Crystal & Space group & System & Functional & Remark & Result \\
\hline
monoclinic CaSnVO5 & C2/c & - & r2SCAN+U shifted to the HSE06 gap & - & refractive index at long wavelengths 1.92; electronic permittivity 3.70; refractive index at 589 nm 1.97; birefringence at long wavelengths 0.098; birefringence at 589 nm 0.107; Abbe number 23 \\
orthorhombic FeRu5Al6 & Immm & 99Ru nuclear gamma resonance (NGR) spectrum & r2SCAN meta-GGA & - & mean isomer shift against Ru metal -0.42 mm/s \\
hexagonal ScCuGe(10-10) & P-62m & thickness t = 22.3 Å & vdW-DF & - & work function 2.83 eV \\
rhombohedral BiMgNi2O6 & R3 & - & HSE06 hybrid DFT & - & computed band gap 0.00 eV \\
CaRh2Si2 & I4/mmm & - & r2SCAN + spin-orbit coupling & The undoped crystal's own electrons and holes change the coefficient by 10 μV/K or more up to 10²¹ per cm³ at 300 K, up to 10²¹ at 600 K and up to 10²¹ at 900 K, and the second set's often at heavier doping and lower temperature too. Those values hang on the overlap, and on giving electrons and holes the same relaxation time. HSE06 gives these bands no gap & undoped Seebeck coefficient (300 K) 0 μV/K; undoped Seebeck coefficient (600 K) 0 μV/K; undoped Seebeck coefficient (900 K) 0 μV/K \\
rock-salt rubidium hydride & Fm-3m & strontium at the rubidium position (SrRb), atomic chemical potentials pinned by the products of host decomposition & r2SCAN+rVV10 with HSE06 band edges & - & formation energy with Fermi level in mid gap -0.35 eV \\
monoclinic Sc2PtSi2 & C2/m & - & r2SCAN meta-GGA & - & Curie temperature 116 K; mean field temperature 168 K; Curie Weiss temperature 168 K; magnon bandwidth 246 meV \\
monoclinic Sc6AsSe2S3 & C2/m & - & r2SCAN meta-GGA & - & bulk modulus 96 GPa \\
monoclinic Ga3SiCN3 & Pm & for T = 600 K & r2SCAN meta-GGA & - & cubic forces at classical thermal displacements percent of harmonic 18; four phonon percent of heat carrying phonons scattering 6; tunnelling percent of conductivity 0.00 \\
InSiP3 & Pnma & - & r2SCAN + spin-orbit coupling & The undoped crystal's own electrons and holes change the coefficient by 10 μV/K or more up to 10¹⁸ per cm³ at 300 K, up to 10¹⁹ at 600 K and up to 10²⁰ at 900 K, and the second set's often at heavier doping and lower temperature too. Those values, of which some even have their sign reversed, hang on the gap, and on giving electrons and holes the same relaxation time. r2SCAN usually makes a gap too narrow. HSE06 gives these bands a gap of 0.50 eV & undoped Seebeck coefficient (c, 300 K) 214 μV/K; undoped Seebeck coefficient (c, 600 K) 152 μV/K; undoped Seebeck coefficient (c, 900 K) 126 μV/K \\
monoclinic C3H8CaNO7P & P2_1 & - & r2SCAN and r2SCAN+rVV10 & - & static permittivity 5.5 \\
Ca2Au4AlSi3 & P-4m2 & - & r2SCAN meta-GGA & - & field gradient Vzz (Ca) 1.06 ×10²¹ V/m²; field gradient's asymmetry (Ca) 0.66; quadrupole coupling size (Ca) 1.05 MHz; highest NQR line (Ca) 0.214 MHz; field gradient Vzz (Al) -1.74 ×10²¹ V/m²; field gradient's asymmetry (Al) 0.00 \\
Ti4RhIr & C2/m & - & r2SCAN meta-GGA & - & volume 15.2 Å³ per atom \\
CdZn3Se4 & Amm2 & Zn on Cd's site, in the growth that favours it most & r2SCAN+rVV10 with HSE06 band edges & Its formation energy is below zero at every Fermi level, so either the crystal takes up this defect in bulk, or a competing phase that would limit it isn't listed & formation energy with Fermi level at valence band top (charge 0) -0.19 eV \\
monoclinic PrP2 (praseodymium diphosphide) & P2_1/c & - & r2SCAN meta-GGA & - & states at the Fermi level 0.035 per eV per atom \\
monoclinic PbBiO(AsO4) & C2/m & - & r2SCAN meta-GGA & - & electrons per atom (filled shells, O 2p) 5.0; band centre from the valence band top (filled shells, O 2p) -2.58 eV \\